With r2SCAN meta-GGA, we obtain for Ba2BiNdO6 in C2/m a hole effective mass at 9° from the a axis of 1.9 m_e, a hole effective mass at 9° from the c* axis of 4.1 m_e and a hole mass along the b-axis of 5.7 m_e.
With r2SCAN+rVV10, we obtain for PSe4Sn5 in I4/mmm an unscreened free-carrier plasma energy ħω_p of 3.51 eV, an unscreened plasma energy (minimum over polarisation directions) of 2.36 eV, a ħω of the lowest plasmon of 15.79 eV, a solar absorptance at zero transmittance of 41 %, a daylight transmittance of a 10 nm film of 9 % and a hyperbolic spectral bandwidth Δ(ħω) of 0.00 eV.
Calculations on BaSi3 in P63/mmc with r2SCAN meta-GGA yield a real part ε1 of the complex permittivity for 633 nm light of 6.9 and an imaginary part of the dielectric constant at a wavelength of 633 nm of 8.6.
With r2SCAN meta-GGA, we obtain for Bi2Se9Sr9Y2 in C2/m a density of 5.08 g/cc, a signed distance to the hull of all other phases (positive above) of 55 meV per atom and a cohesion energy of 4.44 eV/atom.
With DFT (PBEsol), we obtain for Ag2S2SeSi in Imm2 an effective mass of electrons of 0.12 m_e.
Calculations on K2NaNbSe4(001) surface in I-42m (thickness t = 10.9 Å) with HSE06 hybrid DFT yield a computed smallest direct gap of 2.253 eV.
Calculations on Al3InPd4 in R-3m with r2SCAN meta-GGA yield an average partial charge on palladium by Bader partitioning of -1.46 e, an average partial charge on indium by Bader partitioning of 0.58 e and an average partial charge on aluminum by Bader partitioning of 1.76 e.
Calculations on C10H12CdN10O4S2 in P21/c with r2SCAN+rVV10 shifted to the HSE06 gap yield a refractive index extrapolated to infinite wavelength of 1.71, a clamped-ion dielectric permittivity ε(∞) of 2.94, an index of refraction at 589 nm of 1.74, a long-wavelength Δn of 0.234, a birefringence (λ = 589 nm) of 0.256 and an Abbe no. of 36.
With r2SCAN+rVV10, we obtain for CrTiSe4 in P2/m an elastic constant C11 of 108 GPa, an elastic constant C12 of 24.3 GPa, an elastic constant C13 of 26.2 GPa, an elastic constant C22 of 116 GPa, an elastic constant C23 of 24.7 GPa and an elastic constant C33 of 42.4 GPa.
Calculations on the Mössbauer signal from 119Sn nuclei in Pt9Sn2Zr in P4/mmm with r2SCAN meta-GGA yield an isomer shift (IS) at the Sn site relative to CaSnO3 or SnO2 of 1.42 mm/s, a Mössbauer quadrupole splitting of tin of -0.09 mm/s, an EFG Vzz (Sn) of 1.11 ×10²¹ V/m² and an EFG asymmetry parameter η at the Sn site of 0.00.
Calculations on monoclinic Fe3Se4 with r2SCAN+rVV10 (remark: without LO-TO splitting) yield a highest optical phonon frequency at Γ of 232 cm⁻¹.
Calculations on KLaO6Zr2 in P4/mmm with r2SCAN meta-GGA yield an elastic constant C33 of 348.8 GPa, an elastic constant C44 of 71.92 GPa, a polycrystalline Poisson's ratio ν (Hill average) of 0.275, an aggregate compressional wave velocity VP of 7.331 km s⁻¹, a vt (polycrystal) of 4.082 km s⁻¹ and a Debye temperature (elastic) of 560.0 K.